| Crystal | Symmetry | Functional | Electric field gradient V_zz at Ti [×10²¹ V/m²] | Electric field gradient asymmetry η at the titanium nucleus | Ti quadrupolar coupling constant C_Q (absolute value) [MHz] | Highest Ti NQR frequency [MHz] | Electric field gradient V_zz at Ga [×10²¹ V/m²] | Electric field gradient asymmetry η at the gallium nucleus |
|---|---|---|---|---|---|---|---|---|
| GaPt3Ti | C2/c, no. 15 | DFT (r2SCAN) | -1.53 | 0.73 | 9.13 | 1.84 | 1.93 | 0.71 |